DFT results

Compound & Space group & Theory & Remark & Highest-frequency Γ mode without LO–TO splitting [cm-1] \\
\hline
orthorhombic SrPb₂Se₃ & Immm & PBEsol & without LO-TO splitting & 157 \\
BaSrZnWO6 & F-43m & HSE06 & without LO-TO splitting & 863 \\